Computed values

r2SCAN gives Rh5ZnB2 (Immm) an E$_f$ of -0.3 eV per atom.
r2SCAN gives Au3 Ge1 Pd12 (P4/mmm, tetragonal) an E$_f$ of -0.1 eV per atom.